When orthorhombic CaLuCuSe2S (Cmcm, no. 63) is calculated with r2SCAN, the quadrupole coupling size (Lu) is 164 MHz, the highest NQR line (Lu) is 35.1 MHz, the field gradient Vzz (Cu) is 0.30 ×10²¹ V/m², the field gradient's asymmetry (Cu) is 0.50, the quadrupole coupling size (Cu) is 1.58 MHz and the highest NQR line (Cu) is 0.821 MHz.
When monoclinic NaSr3MoO6 (C2/c, no. 15) is calculated with r2SCAN+U, the quadrupole coupling size (Mo) is 5.25 MHz and the highest NQR line (Mo) is 1.54 MHz.
We ran r2SCAN on Na4Ru(NO2)6·H2O (C2/c) and found that its quadrupole coupling size (H) is 0.255 MHz and its highest NQR line (H) is 0.198 MHz.
We ran r2SCAN on trigonal SrFeIO6 (P312, no. 149) and found that its quadrupole coupling size (O) is 8.12 MHz and its highest NQR line (O) is 2.40 MHz.